{"formula": "Co1 F6 Mg1 Pb1", "sg": "P3̄1c", "xc": "r²SCAN+U", "basal-plane hole effective mass [m_e]": 5.6, "effective mass of holes in the c direction [m_e]": 3.3}
{"formula": "Cr2 La1 O8 Pr1", "sg": "I4̄m2", "xc": "r²SCAN+U", "basal-plane hole effective mass [m_e]": 4.6, "effective mass of holes in the c direction [m_e]": 4.7}
{"formula": "Li2BaGeTe4", "sg": "I-42m", "xc": "r²SCAN+rVV10", "basal-plane hole effective mass [m_e]": 0.46, "effective mass of holes in the c direction [m_e]": 1.0}
{"formula": "Ca3 Ga1 Na3 P4", "sg": "P6₃mc", "xc": "DFT (r2SCAN)", "basal-plane hole effective mass [m_e]": 1.2, "effective mass of holes in the c direction [m_e]": 0.25}
{"formula": "Ca4 H6 O1", "sg": "P4₂/nmc", "xc": "DFT (r2SCAN)", "basal-plane hole effective mass [m_e]": 5.5, "effective mass of holes in the c direction [m_e]": 2.2}
{"formula": "F6 Mg2 Sn1", "sg": "P3̄1m", "xc": "DFT (r2SCAN)", "basal-plane hole effective mass [m_e]": 1.6, "effective mass of holes in the c direction [m_e]": 1.1}
{"formula": "Br2 S2 V1", "sg": "P1̄", "xc": "r²SCAN+rVV10", "hole effective mass m_h* at 7° to the [101̄] axis [m_e]": 2.7, "hole effective mass m_h* at 9° to the [11̄1] axis [m_e]": 5.3, "hole effective mass m_h* at 29° to the [111] axis [m_e]": 6.9}
{"formula": "Cl2 F2 Np1", "sg": "P1̄", "xc": "r²SCAN+rVV10", "hole effective mass m_h* at 8° to the [110] axis [m_e]": 4.2, "hole effective mass m_h* at 9° to the [11̄0] axis [m_e]": 6.8}
{"formula": "poitevinite (CuSO₄·H₂O)", "xc": "DFT (r2SCAN)", "hole effective mass m_h* at 14° to the [101] axis [m_e]": 12, "effective mass of holes at 23° to the ac-plane normal [m_e]": 35, "hole effective mass m_h* at 23° to the [11̄1̄] axis [m_e]": 43}
{"formula": "Ag2 I4 Po1", "sg": "I4/m", "xc": "r²SCAN+rVV10", "basal-plane hole effective mass [m_e]": 1.9, "effective mass of holes in the c direction [m_e]": 7.6}
{"formula": "InGa2CrSe6", "sg": "C2/c", "xc": "DFT (r2SCAN)", "m_h* (7° from a*) [m_e]": 0.35, "b-axis hole mass m_h,b [m_e]": 3.1, "hole mass 7° off the c-axis [m_e]": 4.1}
{"formula": "Ga1 P1 Se4", "sg": "C222₁", "xc": "r²SCAN+rVV10", "hole eff. mass (a direction) [m_e]": 0.51, "b-axis hole mass m_h,b [m_e]": 0.70, "effective mass of holes in the c direction [m_e]": 0.78}
{"formula": "C₁₂H₁₅ClN₂O₅", "sg": "P1̄", "xc": "r²SCAN+rVV10", "hole effective mass m_h* at 6° to the [011] axis [m_e]": 3.8, "hole effective mass m_h* at 7° from [100] [m_e]": 6.6}
{"formula": "Cs2CdSnTe4", "sg": "I-42m", "xc": "r²SCAN+rVV10", "basal-plane hole effective mass [m_e]": 0.90, "effective mass of holes in the c direction [m_e]": 0.95}
{"formula": "N6 Sc1 Y5", "sg": "C2/m", "xc": "DFT (r2SCAN)", "hole effective mass m_h* at 30° from [100] [m_e]": 0.48, "m* of holes at 30° from the normal to (001) [m_e]": 0.52, "b-axis hole mass m_h,b [m_e]": 0.52}
{"formula": "AgSnF6", "sg": "P-1", "xc": "DFT (r2SCAN)", "m* of holes at 23° from the normal to (001) [m_e]": 3.4, "hole effective mass m_h* at 8° from [100] [m_e]": 16}
{"formula": "F6 Fr1 Nb1", "sg": "P4₂/mcm", "xc": "DFT (r2SCAN)", "basal-plane hole effective mass [m_e]": 16, "effective mass of holes in the c direction [m_e]": 5.7}
{"formula": "O6 Ru1 Sr1 Ta1", "sg": "P312", "xc": "DFT (r2SCAN)", "basal-plane hole effective mass [m_e]": 9.3, "effective mass of holes in the c direction [m_e]": 9.8}
{"formula": "KV2SbO8", "sg": "C2/m", "xc": "DFT (r2SCAN)", "b-axis hole mass m_h,b [m_e]": 1.8, "hole effective mass m_h* at 19° to the [101̄] axis [m_e]": 2.4}
{"formula": "Au1 In1 S2", "sg": "I4̄2m", "xc": "r²SCAN+rVV10", "basal-plane hole effective mass [m_e]": 3.9, "effective mass of holes in the c direction [m_e]": 0.41}
{"formula": "F5 Ir1 Sr1", "sg": "C2/c", "xc": "DFT (r2SCAN)", "effective mass of holes in the c direction [m_e]": 1.7, "hole effective mass along a* [m_e]": 48}
{"formula": "Ac1 O6 Sc1 Te1", "sg": "P312", "xc": "DFT (r2SCAN)", "basal-plane hole effective mass [m_e]": 6.5, "effective mass of holes in the c direction [m_e]": 3.8}
{"formula": "O12 Pb3 Yb4", "sg": "P1̄", "xc": "DFT (r2SCAN)", "hole effective mass m_h* at 12° to the [11̄1] axis [m_e]": 5.5, "hole effective mass m_h* at 7° to the [111] axis [m_e]": 8.7}
{"formula": "Cs1 Ge1 O5 Pa1", "sg": "C2/c", "xc": "DFT (r2SCAN)", "hole mass 3° off the c-axis [m_e]": 0.98, "b-axis hole mass m_h,b [m_e]": 5.2, "m_h* (3° from a*) [m_e]": 11}